DFT results

Hf$_{3}$TiSe$_{5}$Te$_{3}$ [P3m1, trigonal]; r2SCAN+D3(BJ); cell volume V (12 atoms): 314.8 Å³
Th$_{3}$SiN [Cmcm, orthorhombic]; DFT (r2SCAN); cell volume V (Z = 4): 467.2 Å³